[HSE] Sr2ZnSbP (space group Ima2, No. 46): unit cell volume = 573.6 Å³, number of formula units Z = 4, volume per atom = 28.68 Å³
[r²SCAN+rVV10] Cs2LaBiSe4 (space group P2/m): unit cell volume (8 atoms) = 277.3 Å³
[PET-OMat-S (machine-learned potential)] MnRh4 (space group I4/m, No. 87) (remark: not the ground state): unit cell volume = 138.4 Å³, number of formula units Z = 2
[SevenNet-l3i5 (machine-learned potential)] Pb2Ti3O8 (space group C2/m, No. 12): unit cell volume (26 atoms) = 369.1 Å³, volume per atom = 14.20 Å³
[GGA-PBE] fcc aluminum: unit cell volume (4 atoms) = 65.85 Å³, volume per atom = 16.46 Å³
[GGA-PBEsol] Li2SrCdSb2 (space group Pmc21): unit cell volume (12 atoms) = 303.3 Å³
[SevenNet-0 (machine-learned potential)] tin dioxide (space group P3_221, No. 154): unit cell volume = 159.1 Å³, number of atoms in the cell = 9
[GFN1-xTB (tight binding)] ZnC6 (space group P6/mmm, No. 191): unit cell volume (7 atoms) = 105.0 Å³
[GGA-PBE] A15 V3Sn (space group Pm-3n): unit cell volume (Z = 2) = 122.2 Å³
[r²SCAN] Sc5CBi2Sb (space group P4/mmm): unit cell volume = 205.2 Å³, number of formula units Z = 1, volume per atom = 22.80 Å³
[r²SCAN] Ho5Pt3 (space group P6_3/mcm, No. 193): unit cell volume = 369.1 Å³, number of formula units Z = 2, volume per atom = 23.07 Å³
[PET-MAD-S 1.6 (machine-learned potential)] Hf4Si3Ge (space group Pm, No. 6): unit cell volume (8 atoms) = 137.7 Å³
[r²SCAN+rVV10] Ag10Te (space group P-3, No. 147): unit cell volume (22 atoms) = 421.3 Å³
[SevenNet-l3i5 (machine-learned potential)] L12 AlCu3 (space group Pm-3m): unit cell volume = 49.82 Å³, number of atoms in the cell = 4, volume per atom = 12.46 Å³
[r²SCAN] Ca2PtSi (space group P2_1/m, No. 11): unit cell volume (Z = 2) = 195.9 Å³
[GGA-PBEsol] ZrMoN2 (space group P4/mmm, No. 123): unit cell volume = 43.07 Å³, number of formula units Z = 1
[r²SCAN] PuMn2 (space group Fd-3m, No. 227): unit cell volume (24 atoms) = 314.7 Å³
[r²SCAN] MgRuO4 (space group P2/c, No. 13): unit cell volume = 127.7 Å³, number of atoms in the cell = 12
[r²SCAN+rVV10] Li3Nb7O19 (space group P6_3/m, No. 176): unit cell volume = 668.7 Å³, number of atoms in the cell = 58
[GGA-PBEsol] MgAu4P2 (space group P4_2/mnm, No. 136): unit cell volume = 251.4 Å³, number of atoms in the cell = 14, volume per atom = 17.96 Å³
[r²SCAN] Ti2GaC (space group R3m): unit cell volume (hexagonal axes) = 163.7 Å³, number of atoms in the cell = 12
[HSE] Ti2Nb2Ru (space group I4/mmm, No. 139): unit cell volume (Z = 2) = 161.2 Å³
[r²SCAN] Cs3RbK2BiAs (space group P3m1, No. 156): unit cell volume (Z = 1) = 385.6 Å³, volume per atom = 48.21 Å³
[PBE+D3] AlGaSb2 (space group P4/mmm, No. 123): unit cell volume = 95.52 Å³, number of formula units Z = 1